Simulation summary

Within DFT (r2SCAN), In2IrO6 (space group Pnnm) (at a temperature of 300 K) is found to have a lattice thermal conductivity of 6.0 W/m-K, a lattice thermal conductivity κl in the absence of isotopic disorder of 6.0 W/m-K, a κ_lat (grain size 100 nm) of 3.7 W/m-K, a lattice thermal diffusivity αL of 2.5 mm²/s, a heat capacity at constant volume (Cv) of 2.40 MJ/(m³ K) and a heat-capacity-weighted anharmonic phonon linewidth as a percentage of frequency of 2.3. NaHoS2 (space group R-3m) (at 600 K) was studied in DFT (r2SCAN), where its κ_lat (a axis) equals 2.5 W/m-K, its b-axis lattice thermal conductivity equals 2.5 W/m-K and its κ_lat (c axis) equals 1.0 W/m-K. Within DFT (r2SCAN), ZnWN2 (space group P63mc) (at a temperature of 600 K) is found to have a κ_lat (a axis) of 14 W/m-K, a b-axis lattice thermal conductivity of 14 W/m-K and a κ_lat (c axis) of 5.4 W/m-K. popovite (Cu5O2(AsO4)2) (at a temperature of 300 K) was studied in DFT (r2SCAN), where its κ_lat (a axis) equals 3.0 W/m-K, its b-axis lattice thermal conductivity equals 2.3 W/m-K and its κ_lat (c axis) equals 2.2 W/m-K. Within r2SCAN+rVV10, SnSeS (space group P63mc) (at 300 K) is found to have a κ_lat (a axis) of 11 W/m-K, a b-axis lattice thermal conductivity of 11 W/m-K and a κ_lat (c axis) of 1.6 W/m-K. Pr3Si2O7Cl3 (space group P21) (at a temperature of 600 K) was studied in DFT (r2SCAN), where its κ_lat (a axis) equals 1.1 W/m-K, its b-axis lattice thermal conductivity equals 0.82 W/m-K and its κ_lat (c axis) equals 1.0 W/m-K. Within DFT (r2SCAN), ordered Sr0.5Ca0.5N (space group C2/m) (at a temperature of 300 K) is found to have a lattice thermal conductivity of 5.2 W/m-K, a lattice thermal conductivity κl in the absence of isotopic disorder of 5.2 W/m-K, a κ_lat (grain size 100 nm) of 3.7 W/m-K, a lattice thermal diffusivity αL of 2.9 mm²/s and a heat capacity at constant volume (Cv) of 1.77 MJ/(m³ K). Within DFT (r2SCAN), Cu2BeSnS4 (space group I-42m) (at a temperature of 300 K) is found to have a κ_lat (a axis) of 7.3 W/m-K, a b-axis lattice thermal conductivity of 7.3 W/m-K and a κ_lat (c axis) of 6.9 W/m-K.